Mn5Fe, thin (010)-oriented layer, t ≈ 11 Å, outermost Mn atoms replaced with V
functional: PBEsol+DMFT
γ: 36.966 mJ/(mol K²)

Sc6Mg2N in Fm-3m
functional: r2SCAN meta-GGA
convex hull distance ΔE_hull: 33 meV per atom
cohesive energy: 4.07 eV per atom
DOS at the Fermi level: 0.67 per eV per atom
unrenormalized Sommerfeld coefficient γ_0: 14.13 mJ/(mol K²)
crystal density: 2.90 g/cm^3

Y3Fe2Co6Ni in R-3m
functional: r2SCAN meta-GGA
convex hull distance ΔE_hull: 83 meV per atom
cohesive energy: 4.68 eV per atom
DOS at the Fermi level: 0.67 per eV per atom
unrenormalized Sommerfeld coefficient γ_0: 19.1 mJ/(mol K²)
crystal density: 7.37 g/cm^3

CoBO3 in R-3c
functional: r2SCAN+U
vibrational entropy at 50 K: 0.5 J/(mol K)
vibrational entropy at 100 K: 5.0 J/(mol K)
vibrational entropy at 200 K: 25.5 J/(mol K)
vibrational entropy at 298 K: 49.0 J/(mol K)
vibrational entropy at 600 K: 110.0 J/(mol K)
vibrational entropy at 1000 K: 166.0 J/(mol K)